Simulation summary

r²SCAN run on HfRhPdIn in F-43m finished: energy above hull = 36 meV/atom, cohesive energy = 5.34 eV/atom, states at Fermi level = 0.57 per eV per atom, unenhanced Sommerfeld coefficient = 5.40 mJ/(mol K²), density = 12.18 g/cm³, formation energy with spin-orbit coupling = -0.767 eV/atom
r²SCAN run on NbNiB in C2/m finished: energy above hull = 26 meV/atom, cohesive energy = 6.35 eV/atom, states at Fermi level = 0.40 per eV per atom, unenhanced Sommerfeld coefficient = 2.82 mJ/(mol K²), density = 8.18 g/cm³
r²SCAN+rVV10 run on HfTa2Te6 in C2/m finished: energy above hull = 41 meV/atom, cohesive energy = 4.84 eV/atom, states at Fermi level = 0.51 per eV per atom, unenhanced Sommerfeld coefficient = 10.89 mJ/(mol K²), density = 8.53 g/cm³, formation energy with spin-orbit coupling = -0.568 eV/atom
r²SCAN run on FeCu5Ga2 in P4/mmm finished: energy above hull = 66 meV/atom, cohesive energy = 3.77 eV/atom, states at Fermi level = 0.37 per eV per atom, unenhanced Sommerfeld coefficient = 6.96 mJ/(mol K²), density = 8.71 g/cm³
r²SCAN run on Sc4Ag3Zn in P4/mmm finished: energy above hull = 0.0 meV/atom, cohesive energy = 3.58 eV/atom, states at Fermi level = 0.66 per eV per atom, unenhanced Sommerfeld coefficient = 12.32 mJ/(mol K²), density = 6.04 g/cm³
r²SCAN run on Y2NiTe in Cmcm finished: energy above hull = 76 meV/atom, cohesive energy = 4.71 eV/atom, states at Fermi level = 0.59 per eV per atom, unenhanced Sommerfeld coefficient = 5.60 mJ/(mol K²), density = 6.07 g/cm³, formation energy with spin-orbit coupling = -0.918 eV/atom
r²SCAN run on TaCuGa2 in P4/mmm finished: energy above hull = 41 meV/atom, cohesive energy = 4.58 eV/atom, states at Fermi level = 0.20 per eV per atom, unenhanced Sommerfeld coefficient = 1.84 mJ/(mol K²), density = 10.95 g/cm³, formation energy with spin-orbit coupling = -0.197 eV/atom
r²SCAN run on Ca3Ag7Ge4 in Imm2 finished: energy above hull = 44 meV/atom, cohesive energy = 3.29 eV/atom, states at Fermi level = 0.27 per eV per atom, unenhanced Sommerfeld coefficient = 9.0 mJ/(mol K²), density = 6.84 g/cm³
r²SCAN run on Tl2InNpO6 in Fm-3m finished: energy above hull = 112 meV/atom, cohesive energy = 4.67 eV/atom, states at Fermi level = 0.16 per eV per atom, unenhanced Sommerfeld coefficient = 3.7 mJ/(mol K²), density = 9.48 g/cm³, formation energy with spin-orbit coupling = -1.878 eV/atom
r²SCAN run on Dy3Ni6Ga2 in Im-3m finished: energy above hull = 0.0 meV/atom, states at Fermi level = 0.65 per eV per atom, unenhanced Sommerfeld coefficient = 16.9 mJ/(mol K²), density = 9.49 g/cm³
r²SCAN run on ZrTiN2 in R-3m finished: energy above hull = 60 meV/atom, cohesive energy = 6.88 eV/atom, states at Fermi level = 0.39 per eV per atom, unenhanced Sommerfeld coefficient = 3.68 mJ/(mol K²), density = 6.43 g/cm³
r²SCAN run on ScZrGe in P-62m finished: energy above hull = 51 meV/atom, cohesive energy = 5.29 eV/atom, states at Fermi level = 0.71 per eV per atom, unenhanced Sommerfeld coefficient = 5.04 mJ/(mol K²), density = 5.73 g/cm³
r²SCAN+U run on CuNiRhO4 in Imma finished: energy above hull = 51 meV/atom, states at Fermi level = 0.37 per eV per atom, unenhanced Sommerfeld coefficient = 6.16 mJ/(mol K²), density = 6.56 g/cm³
r²SCAN run on Li2Ni3Ge2 in R-3m finished: energy above hull = 0.0 meV/atom, cohesive energy = 3.91 eV/atom, states at Fermi level = 0.39 per eV per atom, unenhanced Sommerfeld coefficient = 6.37 mJ/(mol K²), density = 6.27 g/cm³
r²SCAN run on ordered ScGa4.5Al0.5 in P4/mmm finished: energy above hull = 74 meV/atom, cohesive energy = 3.37 eV/atom, states at Fermi level = 0.44 per eV per atom, unenhanced Sommerfeld coefficient = 6.18 mJ/(mol K²), density = 6.04 g/cm³
r²SCAN run on TiCrRhGa in F-43m finished: energy above hull = 85 meV/atom, cohesive energy = 4.63 eV/atom, states at Fermi level = 0.77 per eV per atom, unenhanced Sommerfeld coefficient = 7.24 mJ/(mol K²), density = 7.82 g/cm³
r²SCAN run on Pd8InSn2 in C2/m finished: energy above hull = 54 meV/atom, cohesive energy = 4.26 eV/atom, states at Fermi level = 0.43 per eV per atom, unenhanced Sommerfeld coefficient = 11.2 mJ/(mol K²), density = 11.08 g/cm³, formation energy with spin-orbit coupling = -0.459 eV/atom
r²SCAN run on La5Pd in Cmmm finished: energy above hull = 68 meV/atom, cohesive energy = 4.19 eV/atom, states at Fermi level = 1.23 per eV per atom, unenhanced Sommerfeld coefficient = 17.46 mJ/(mol K²), density = 6.63 g/cm³
r²SCAN run on Mg3Ag3In2 in Pmmn finished: energy above hull = 37 meV/atom, cohesive energy = 2.45 eV/atom, states at Fermi level = 0.22 per eV per atom, unenhanced Sommerfeld coefficient = 4.16 mJ/(mol K²), density = 6.68 g/cm³
r²SCAN run on RhPd2In6 in P-3m1 finished: energy above hull = 27 meV/atom, cohesive energy = 3.57 eV/atom, states at Fermi level = 0.42 per eV per atom, unenhanced Sommerfeld coefficient = 9.00 mJ/(mol K²), density = 8.61 g/cm³
r²SCAN run on CaLaY in I4mm finished: energy above hull = 59 meV/atom, cohesive energy = 3.32 eV/atom, states at Fermi level = 1.01 per eV per atom, unenhanced Sommerfeld coefficient = 7.14 mJ/(mol K²), density = 3.88 g/cm³
r²SCAN run on Ta4Ir2N in Fd-3m finished: energy above hull = 35 meV/atom, cohesive energy = 8.05 eV/atom, states at Fermi level = 0.83 per eV per atom, unenhanced Sommerfeld coefficient = 13.65 mJ/(mol K²), density = 17.74 g/cm³, formation energy with spin-orbit coupling = -0.808 eV/atom
r²SCAN+U run on RbAg4Cu3F12 in Im-3 finished: energy above hull = 40 meV/atom, states at Fermi level = 0.29 per eV per atom, unenhanced Sommerfeld coefficient = 14.0 mJ/(mol K²), density = 5.32 g/cm³
r²SCAN run on LaNiCuAs2 in I-4m2 finished: energy above hull = 56 meV/atom, cohesive energy = 4.45 eV/atom, states at Fermi level = 0.50 per eV per atom, unenhanced Sommerfeld coefficient = 5.90 mJ/(mol K²), density = 7.55 g/cm³